DFT results

| Crystal | Theory | Remark | Effective work function [eV] |
|---|---|---|---|
| Hf3Sb in contact with a-ZrO2 | r2SCAN | a learned potential made the glass; this method failed a lab check: effective work function on HfO₂ | 3.698 |
| Ta3Mo on amorphous ZrO2 | r2SCAN | a learned potential made the glass; this method failed a lab check: effective work function on HfO₂ | 3.998 |
| Ti3V on amorphous HfO2 | r2SCAN | a learned potential made the glass; this method failed a lab check: effective work function on HfO₂ | 3.603 |
| WZr in contact with a-HfO2 | r2SCAN | a learned potential made the glass; this method failed a lab check: effective work function on HfO₂ | 3.517 |
| Tc3Pt in contact with a-HfSiO4 | r2SCAN | a learned potential made the glass; this method failed a lab check: effective work function on HfO₂ | 4.596 |
| Al3Cr in contact with a-Al2O3 | r2SCAN | a learned potential made the glass; this method failed a lab check: effective work function on HfO₂ | 3.58 |
| Os3Ta in contact with a-Al2O3 | r2SCAN | a learned potential made the glass; this method failed a lab check: effective work function on HfO₂ | 4.48 |
| largely disordered Al3Mg in contact with a-ZrO2, interfacial oxygen 7 nm⁻² | r2SCAN | a learned potential made the glass; this method failed its lab check | 3.292 |